Computed values

- VFeRhGa (F-43m): DFT (r2SCAN) total spin moment per formula unit 0.00 μB
- CdZn2Sn3N6 (P31m): r²SCAN+rVV10 net magnetic moment 0.00 μB per formula unit
- PtS2 (Pnnm): DFT (r2SCAN) net magnetic moment 0.00 μB per formula unit
- Heusler Ru2MnSi (Fm-3m): vdW-DF-cx (remark: in its own antiferromagnetic order) total magnetic moment 0.00 μB/formula unit
- Mn2AlF9 (C2/c): DFT (r2SCAN) (remark: another spin order may be lower) net moment per formula unit 8.00 μB
- Rb7Fe2O8 (P2_1/c): r²SCAN+U net magnetic moment 7.00 μB/formula unit
- HgZn4TeSe4 (Imm2): DFT (r2SCAN) magnetic moment 0.00 μB per formula unit
- rutile-type SiO2: r²SCAN+rVV10 net moment 0.00 μB/formula unit